Calculated properties

Q: What does rVV10 give for C12H6Se6 (C2/c) (4 GPa)?
A: The calculated smallest valence-to-conduction band gap at the same k-point is 0.595 eV.